Q: What does WC give for Sb3Ga2N4As (R3m) (remark: doubtful: it relaxed to a cell whose proportions differ from the given one's by over 8%)?
A: The unit-cell volume (hexagonal axes, 30 atoms) is 545.6 Å³ and the volume per atom is 18.19 Å³.

Q: What does GGA-PBE give for B-phase VO2?
A: The unit cell volume is 274.3 Å³ and the number of atoms in the cell is 24.

Q: What does PET-OMat-S (machine-learned potential) give for Pd3Ir2PtGe3 (Pm)?
A: The unit-cell volume (9 atoms) is 139.3 Å³.

Q: What does r2SCAN+rVV10 give for TcIn15Al16Sb31Te (Cm)?
A: The unit-cell volume is 4037 Å³ and the number of atoms in the cell is 128.

Q: What does r2SCAN+rVV10 give for Sr2CdS3 (P2/m)?
A: The unit cell volume (12 atoms) is 319.6 Å³.

Task: estimate the r²SCAN result for Pd2Ag4Au3 (C2/m).
Answer: unit cell volume (Z = 2) 301.3 Å³

Task: estimate the r²SCAN result for Zr3NbN4 (Cmmm).
Answer: unit cell volume (Z = 2) 187.4 Å³

Task: estimate the r²SCAN result for Li7SrAg (P4/mmm).
Answer: volume of the unit cell 209.2 Å³ and number of formula units Z 1

Q: What does revPBE give for diamond cubic Si (Fd-3m)?
A: The volume of the conventional unit cell is 166.2 Å³ and the number of atoms in the cell is 8.

Q: What does GGA-PBE give for fcc Cu?
A: The unit cell volume is 48.31 Å³ and the number of atoms in the cell is 4.

Q: What does PET-OMat-S (machine-learned potential) give for Ga2InBi3 (P-3m1)?
A: The cell volume is 170.9 Å³ and the number of formula units Z is 1.

Task: estimate the MACE-MPA-0 (machine-learned potential) result for Bi2TeO6 (Cmce).
Answer: volume of the conventional unit cell (Z = 4) 509.7 Å³ and volume per atom 14.16 Å³

Q: What does r²SCAN give for HfVW2O10 (Cm)?
A: The unit-cell volume (28 atoms) is 373.3 Å³.

Q: What does r²SCAN give for WCr2PtC (P4/mmm)?
A: The volume of the conventional unit cell (5 atoms) is 63.39 Å³ and the volume per atom is 12.68 Å³.

Q: What does PET-MAD-S 1.6 (machine-learned potential) give for Ba2Li2HfS5 (C2/m)?
A: The volume of the conventional unit cell (Z = 2) is 467.6 Å³.

Task: estimate the r²SCAN result for Ca2PtCu3Ge4 (P-4m2).
Answer: conventional cell volume (10 atoms) 176.6 Å³